DFT results

We ran r²SCAN on PdSc3O6 in R-3 and found that its mean Bader charge on palladium atoms is 1.24 e, its mean Bader charge on scandium atoms is 2.10 e and its mean Bader charge on oxygen atoms is -1.26 e.